Computed values

KDyS2 (R-3m, #166)
functional: r2SCAN+rVV10
cell volume V (hexagonal axes): 304.3 Å³
number of atoms in the cell: 12

cobalt monosilicide (Fm-3m, #225)
functional: r2SCAN meta-GGA
cell volume V (8 atoms): 99.19 Å³